DFT results

According to GGA-PBEsol, Fe3RuPt4 (I4/mmm) (remark: not the ground state; doubtful: the cell and its end members may not have kept one structure) has a FePt–RuPt mixing energy (P4/mmm endmembers as reference) of 11.95 meV per atom.